At the r2SCAN+rVV10 shifted to the HSE06 gap level, UBr4Cl [P-1] shows a theoretical onset above band gap of 0.41 eV, an onset of direct absorption at 10 per μm of 3.50 eV, a direct absorption at 589 nm of 0.00 per μm and an efficiency of an ideal solar cell 0.5 μm thick by direct absorption of 3.7 %.
At the r2SCAN shifted to the HSE06 gap level, silver vanadium selenide (AgVSe2) [Pbcm] shows a theoretical onset above band gap of 0.15 eV, an onset of direct absorption at 10 per μm of 1.55 eV, a direct absorption at 589 nm of 18 per μm and an efficiency of an ideal solar cell 0.5 μm thick by direct absorption of 28.7 %.
At the r2SCAN shifted to the HSE06 gap level, CaMgSn [P21/m] shows a theoretical onset above band gap of 0.70 eV, an onset of direct absorption at 10 per μm of 1.47 eV, a direct absorption at 589 nm of 71 per μm and an efficiency of an ideal solar cell 0.5 μm thick by direct absorption of 2.7 %.
According to r2SCAN shifted to the HSE06 gap, Au2Ga2SeS3 [C2] has a theoretical onset above band gap of 0.46 eV, an onset of direct absorption at 10 per μm of 3.19 eV, a direct absorption at 589 nm of 0.00 per μm and an efficiency of an ideal solar cell 0.5 μm thick by direct absorption of 8.2 %.